MoO2F (space group P6_3/m) by r²SCAN+U → formation energy per atom -2.2 eV/atom
SmNi2As2 (space group P4/nmm) by r2SCAN → formation energy per atom -0.9 eV/atom
LaRuSn (space group Pnma) by r2SCAN → formation energy per atom -0.6 eV/atom
La3BiAs2 (space group Immm) by r2SCAN → formation energy per atom -1.6 eV/atom
YPdPtIn (space group P6_3mc) by r2SCAN → formation energy per atom -1.0 eV/atom
GaGeSb (space group P-3m1) by rev-vdW-DF2 (remark: doubtful: it includes the strain energy of another functional's geometry) → formation energy per atom 0.0 eV/atom
CaCdO2 (space group R-3m) by HSE06 (remark: doubtful: it includes the strain energy of another functional's geometry) → formation energy per atom -2.1 eV/atom
Na2N (space group P4/nmm) by rev-vdW-DF2 → formation energy per atom -0.1 eV/atom
fergusonite lanthanum orthoniobate by r²SCANh → formation energy per atom -3.5 eV/atom
SrIr5Ge3 (space group Pnma) by r2SCAN → formation energy per atom -0.4 eV/atom
NaSn2VBr8 (space group P2/m) by r²SCAN+U+rVV10 → formation energy per atom -1.0 eV/atom
La2SnO5 (space group Pbam) by r2SCAN → formation energy per atom -3.0 eV/atom
FeNi2 (space group I4_1/amd) by MACE-MPA-0 (machine-learned potential) → formation energy per atom -0.1 eV/atom
Mn3Al4Si2 (space group C2) by r2SCAN → formation energy per atom -0.2 eV/atom
NiRhTe4 (space group C2/m) by r2SCAN → formation energy per atom -0.3 eV/atom
Zr2BrCl3 (space group P-6m2) by r²SCAN+rVV10 → formation energy per atom -1.9 eV/atom
Mn2PtGe (space group P4/mmm) by r2SCAN → formation energy per atom -0.4 eV/atom
CsYZn2Te4 (space group P-3m1) by HSE06+D3 → formation energy per atom -1.0 eV/atom
ordered SrTe0.1S0.1Se0.8 (space group Cmmm) by MACE-MPA-0 (machine-learned potential) → formation energy per atom -2.0 eV/atom
LaMnGa4 (space group Pmma) by r2SCAN → formation energy per atom -0.4 eV/atom
SrTi2Sb2O (space group P4/mmm) by r2SCAN → formation energy per atom -1.5 eV/atom
PdIn2Se4 (space group R-3m) by r²SCAN+rVV10 → formation energy per atom -0.5 eV/atom
ScInPo2 (space group P-3m1) by SCAN → formation energy per atom -0.6 eV/atom
ordered Mg0.2Cd0.2Zn0.6Te (space group Imm2) by rSCAN (remark: doubtful: it includes the strain energy of another functional's geometry) → formation energy per atom -0.6 eV/atom
Cs2Pt3USe6 (space group Fmmm) by r²SCAN+rVV10 → formation energy per atom -1.0 eV/atom
Y16Ni15AlO55F (space group R3m) by r²SCAN+U → formation energy per atom -2.3 eV/atom
CsPuF5 (space group C2/c) by r2SCAN → formation energy per atom -3.6 eV/atom
Mo2ReSSe5 (space group Cm) by HSE06+D3(BJ) → formation energy per atom -0.6 eV/atom
TcMn3Po4 (space group Pban) by r²SCAN+rVV10 → formation energy per atom -0.1 eV/atom
rutile tellurium(IV) oxide by r2SCAN → formation energy per atom -0.7 eV/atom; vs experimental value: TeO2 (P41212): formation enthalpy = -322.6 kJ/mol (298 K)
RbAcMgSe3 (space group P21/m) by r²SCAN+rVV10 → formation energy per atom -1.8 eV/atom
HfBe2C2 (space group P-3m1) by HSE06 → formation energy per atom -0.5 eV/atom